r²SCAN+U gives bismuth cobalt oxide (BiCo2O6) (space group P-31m) a theoretical density of 7.65 g cm⁻³, a decomposition energy (negative if stable) of 99 meV per atom and a density of states at the Fermi level of 0.58 per eV per atom. r²SCAN+rVV10 gives amorphous Sn–In–Zn–O (26.5 at.% Sn, 5.7 at.% In, 3.2 at.% Zn and 64.7 at.% O) (remark: a learned potential made the glass) a mass per unit volume of 6.57 g cm⁻³.